With r2SCAN, we obtain for FeNi3 [P63/mmc] a largest atomic moment of 3.16 μB, a magnetisation of 1.41 T, a size of the spin polarisation at Fermi level of 60 % and a lead of parallel spins over the best other order of 87 meV per magnetic atom. Measurements on FeNi3 (Cu3Au (L1_2) type, ordered, Pm-3m) find a saturation magnetisation of 1.265 T (298 K). Measurements on FeNi3 (Cu3Au type (L1_2), Pm-3m) find an ordered moment of 2.97 μB (for Fe, 298 K, neutron diffraction and magnetization). Calculations on a two-dimensional structure of MoPI [P63mc] (N = 4 layers) with r2SCAN+rVV10 yield a cleavage energy of 1.0 J/m2. Calculations on Cd2HgS3 [Imm2] with PET-OMAD-S (machine-learned potential) (remark: without LO-TO splitting) yield a top optical phonon of 288 cm-1. With r2SCAN+rVV10, we obtain for Cu3Mn2O6 [C2/m] an energy of formation of -1.3 eV/atom.